{"formula": "Fe9NbTa2", "sg": "R-3m", "xc": "r2SCAN meta-GGA", "net magnetization [μB per atom]": 1.5}
{"formula": "Pt4Tc", "sg": "R-3m", "case": "ISPIN = 1", "xc": "r2SCAN meta-GGA", "density [g/cm3]": 19.37, "cohesive energy [eV atom⁻¹]": 5.84, "density of states at the Fermi level [per eV per atom]": 1.37}
{"formula": "Bi2Ba2Si4O13", "sg": "C2/c", "xc": "r2SCAN meta-GGA", "E_hull [meV atom⁻¹]": 0.0, "cohesive energy [eV atom⁻¹]": 5.81, "density [g/cm3]": 5.55, "formation energy with SOC [eV atom⁻¹]": -2.707}
{"formula": "GaLa3Se2", "sg": "Immm", "xc": "r2SCAN+rVV10", "stiffness coefficient c11 [GPa]": 103, "stiffness coefficient c12 [GPa]": 18.4, "stiffness coefficient c13 [GPa]": 69.5, "stiffness coefficient c22 [GPa]": 159, "stiffness coefficient c23 [GPa]": 18.7, "stiffness coefficient c33 [GPa]": 110}
{"formula": "C16H4Cl4N4", "sg": "P-1", "case": "-0.5% biaxial strain parallel to (010)", "xc": "r2SCAN+D3(BJ)", "remark": "doubtful", "directionally averaged hole effective mass (harmonic mean) [m0]": 1.266}
{"formula": "Ga4Au4Ba3", "sg": "Immm", "case": "(010) slab, Ga4Au4Ba3-terminated, with Ga4Au4Ba3 beneath", "xc": "r2SCAN meta-GGA", "surface energy per unit area [J m-2]": 0.7}
{"formula": "Fd-3m ZnGa2O4(110) on Pmmn CrSBr(001)", "xc": "r2SCAN+rVV10 with HSE06 band edges", "band offset VBM(film) − VBM(substrate) [eV]": -0.395, "band offset CBM(film) − CBM(substrate) [eV]": 2.29}
{"formula": "Ac2UNpO8", "sg": "P-1", "xc": "r2SCAN meta-GGA", "E_hull [meV atom⁻¹]": 65, "cohesive energy [eV atom⁻¹]": 6.90, "density [g/cm3]": 9.63, "formation energy with SOC [eV atom⁻¹]": -3.614}
{"formula": "CoSi on Si(001), with segregated Hf", "xc": "r2SCAN with HSE06 band edges", "remark": "this method failed its lab check", "n-type barrier height [eV]": 0.37, "p-type barrier height [eV]": 0.75}
{"formula": "PbCdAg2O4", "sg": "P2/m", "xc": "r2SCAN+rVV10", "remark": "doubtful: it includes the strain energy of another functional's geometry", "ΔEf [eV atom⁻¹]": -0.8}
{"formula": "Ga2RuMgSr", "sg": "P4/mmm", "xc": "r2SCAN meta-GGA", "Sr 4d PDOS at EF (states/eV/Sr atom)": 0.56, "Ru 4d PDOS at EF (states/eV/Ru atom)": 0.26, "Ga 4s PDOS at EF (states/eV/Ga atom)": 0.007, "Ga 4p PDOS at EF (states/eV/Ga atom)": 0.22}
{"formula": "PbCoLa", "sg": "P4/nmm", "xc": "DFT-LDA", "net magnetization [μB per atom]": 0.2}
{"formula": "BiAsS3", "sg": "Pmc21", "xc": "r2SCAN+rVV10", "ΔEf [eV atom⁻¹]": -0.3}
{"formula": "amorphous Si60B22Al18 oxide", "xc": "r2SCAN+rVV10", "remark": "a learned potential made the glass; the cells have voids", "site-averaged Al Born charge [e]": 2.65, "site-averaged B Born charge [e]": 2.17, "site-averaged O Born charge [e]": -1.60, "site-averaged Si Born charge [e]": 3.18}
{"formula": "C10H18Cl4CuN4", "sg": "P-1", "xc": "r2SCAN+rVV10", "spin splitting between the valence band edges [eV]": 0.04, "E_CBM(opposite spin) − E_CBM [eV]": 3.38}
{"formula": "Zn12La", "sg": "I4/mmm", "xc": "r2SCAN meta-GGA", "V/N [Å³ per atom]": 16}